Simulation summary

Ti3AgC in Pm-3m; r²SCAN; density of states at the Fermi level: 0.45 per eV per atom
monoclinic Rb₂LiTiCl₆ in C2/m, monoclinic; r²SCAN+U+rVV10; Vzz at the Rb nucleus: 1.31 ×10²¹ V/m²; (Vxx − Vyy)/Vzz at the Rb site: 0.09; absolute value of the nuclear quadrupole coupling constant of rubidium: 4.23 MHz; highest pure quadrupole resonance frequency of rubidium: 2.12 MHz; Vzz at the Li nucleus: 0.05 ×10²¹ V/m²; (Vxx − Vyy)/Vzz at the Li site: 0.41
HfN(100)/Te(101̄0) Schottky contact; r²SCAN+rVV10 with HSE06 band edges (remark: this method failed a lab check: a barrier's change between two metals on one substrate); n-type barrier height: 0.30 eV; p-type barrier height: 0.11 eV
hexagonal Ce₂RuAl in P6₃cm, hexagonal; r²SCAN; mass density: 7.80 g/cm³
orthorhombic RbCaBr₃(010) surface in Pnma, orthorhombic, half a plane of RbBr termination above Br; r²SCAN+rVV10; out-of-plane displacement of outer rubidium atoms (positive away from the slab centre): -0.23 Å; out-of-plane displacement of outer bromine atoms (positive away from the slab centre): 0.09 Å
hexagonal Zr₄GaGeC₂ in P6̄m2, hexagonal, neutral vacant germanium site (Va_Ge), supercell of 32 atoms; HSE06; DOS near EF (about ±0.4 eV): 0.323 states/eV per atom
F-43m ZnSe(100) on Fd-3m ZnAl2O4(100), fit 2; r²SCAN+rVV10; smallest cross-interface atomic separation: 1.94 Å; dipole-induced potential shift at the interface: 0.859 eV
monoclinic Co₃NiB₄ in Pm, monoclinic; r²SCAN; average interband contribution to Im(ε) in the 800–2500 nm range: 31
tetragonal NbV₂Ga₂ in P4/mbm, tetragonal, neutral niobium-on-vanadium antisite (Nb_V), 30-atom cell, μi = μi(pure element); PET-MAD-S 1.6 (machine-learned potential); formation energy E_f: -0.32 eV
rhombohedral LaHAt₂ in R3m, rhombohedral, with the lattice vectors of LaFAt₂; HSE06+BSE (remark: doubtful); binding energy E_bind of the lowest momentum-direct exciton: 0.442 eV; refractive index at 589 nm including excitonic effects: 2.539
cubic Ba₂NiSbO₆ in Fm3̄m, cubic; PET-OMAD-S (machine-learned potential); average volume per atom: 12.8 Å^3/atom
hexagonal PbTe in P6₃/mmc, hexagonal, electrons as charge carriers; HSE06+SOC; largest ratio of power factor to scattering time at 600 K: 15 ×10¹⁰ W/(m K² s); largest ratio of power factor to scattering time at 900 K: 33 ×10¹⁰ W/(m K² s)
wurtzite-derived CdGeN₂, germanium self-interstitial (Geᵢ), host decomposition products as atomic reservoirs; r²SCAN with HSE06 band edges (remark: further charges may be stable); E_f(q = +1, EF = E_VBM): 3.92 eV
cubic Co₂FeSi in Fm3̄m, cubic, zirconium substituting for iron (Zr_Fe), 1 out of 8; PBEsol; lattice constant a: 5.597 Å; avg. dopant–NN distance (8 neighbors): 2.514 Å; per-atom volume change ΔV/V0: 2.588 %
tetragonal Ni₃B in I4̄2m, tetragonal, with the lattice vectors of Fe₃B; PBEsol; mean distance to the closest neighbouring atom: 2.091 Å; mean first-shell distance ⟨R⟩ for the Ni site: 2.450 Å
hexagonal Ta₄AuC₂S in P6̄m2, hexagonal; r²SCAN; shear modulus: 112 GPa; Young's modulus (Y): 288 GPa; Poisson coefficient: 0.29; mass density: 14.3 g/cm³; bulk modulus: 223 GPa; universal anisotropy factor AU: 0.15
monoclinic ordered W₀.₅Mo₀.₅Si₂ in C2/m, monoclinic; r²SCAN; imaginary dielectric function ε2 (interband only) at 0.5 eV: 1.9; imaginary dielectric function ε2 (interband only) at 0.75 eV: 2.3; imaginary dielectric function ε2 (interband only) at 1 eV: 2.8; imaginary dielectric function ε2 (interband only) at 1.25 eV: 3.9; imaginary dielectric function ε2 (interband only) at 1.5 eV: 7.0; imaginary dielectric function ε2 (interband only) at 2 eV: 7.2
orthorhombic Pd₂InSn in Pmmn, orthorhombic; r²SCAN; density of states at the Fermi level with spin-orbit coupling: 0.46 per eV per atom
triclinic CuWO₄(221) surface in P1̄, triclinic, half a plane of O termination above half a plane of O and CuO; r²SCAN; surface energy γ: 0.44 J/m²
monoclinic K₂PbPaS₄ in P2/m, monoclinic; r²SCAN+rVV10; average Bader volume of K: 21.3 Å³; average Bader volume of Pb: 24.9 Å³; average Bader volume of Pa: 20.8 Å³; average Bader volume of S: 33.2 Å³
hexagonal La₂AuZnSiGe in P6̄m2, hexagonal, superlattice with 1/1 periodicity; SOGGA; calculated bandgap: 0.00 eV
triclinic C₁₃H₁₆Cl₂N₄O₄S in P1̄, triclinic; r²SCAN+rVV10; average Bader volume of C: 8.4 Å³; average Bader volume of H: 6.2 Å³; average Bader volume of O: 16.2 Å³; average Bader volume of N: 12.5 Å³; average Bader volume of S: 4.3 Å³; average Bader volume of Cl: 30.7 Å³
trigonal Ra₃EuTa₂O₉ in P3̄m1, trigonal; r²SCAN; absolute value of the nuclear quadrupole coupling constant of tantalum: 360 MHz; highest pure quadrupole resonance frequency of tantalum: 77.2 MHz
monoclinic Ca₂HfRuO₆ in P2₁/c, monoclinic; PBEsol+U; frequency of the most intense IR-active phonon: 552 1/cm; highest infrared intensity among the vibrational modes: 1944 km/mol; total IR intensity: 12466 km/mol; highest polar longitudinal optical phonon frequency: 728 1/cm
tetragonal Cs₂NpSe₄ in I4/mmm, tetragonal; r²SCAN+rVV10; net spin moment: 0.14 μ_B/atom
orthorhombic BeGaBO₄ in I2₁2₁2₁, orthorhombic; Boltzmann equation in r²SCAN; off-diagonal fraction κOD/κL at room temperature (BTE, r2SCAN): 1.00 %; max/min LTC anisotropy at room temperature (DFT-r2SCAN + BTE): 1.17; κ_lat along the lowest-conductivity axis (T = 300 K, BTE, r²SCAN): 29.43 W/(m·K); mean fractional phonon linewidth at room temperature from r²SCAN Boltzmann transport calculations: 0.59 %; Tr(κL)/3 at room temperature from DFT (r2SCAN) and the Boltzmann transport equation: 31.93 W/(m·K)
HfOsWSe6 in P1; HSE06+D3; net spin moment: 0.00 μ_B/atom
dolomite-type BaTi(BO3)2 in R-3; r²SCAN; Fröhlich α (electrons): 5.97; Frohlich coupling strength for holes: 5.24; binding energy E_pol of a hole polaron: 364 meV; mean polar LO phonon energy: 69 meV
triclinic ZnTlAlSe₃Te in P1, triclinic, -0.5% biaxial strain parallel to (001); B3LYP; calculated bandgap: 1.60 eV
orthorhombic Ba₃Cu₂In₉ in Immm, orthorhombic; r²SCAN; Ba 5d PDOS at EF (states/eV/Ba atom): 0.53; Cu 3d PDOS at EF (states/eV/Cu atom): 0.080; In 5s PDOS at EF (states/eV/In atom): 0.070; In 5p PDOS at EF (states/eV/In atom): 0.29
LaPtO3 in C2/m; r²SCAN shifted to the HSE06 gap; long-wavelength refractive index: 2.45; optical dielectric constant: 6.00; real refractive index (589 nm): 2.57; Δn(λ → ∞): 0.075; birefringence at a wavelength of 589 nm: 0.110; direct absorption onset at α = 1 μm⁻¹: 3.17 eV
orthorhombic ordered BaTeSe₀.₅S₁.₅ in Fmm2, orthorhombic; r²SCAN; calculated bandgap: 0.00 eV